Calculated properties

With r²SCAN, we obtain for TaFe4Pt [F-43m] a ΔE_hull of 28 meV/atom, a cohesion energy of 5.59 eV/atom, a N(E_F) of 0.33 per eV per atom, an unrenormalized Sommerfeld coefficient γ_0 of 4.62 mJ/(mol K²), a density of 12.75 g/cc and a spin-orbit-corrected formation energy per atom of -0.202 eV/atom. With r²SCAN, we obtain for HfTaW [Imma] a ΔE_hull of 14 meV/atom, a cohesion energy of 7.50 eV/atom, a N(E_F) of 1.15 per eV per atom, an unrenormalized Sommerfeld coefficient γ_0 of 8.16 mJ/(mol K²), a density of 15.87 g/cc and a spin-orbit-corrected formation energy per atom of -0.067 eV/atom.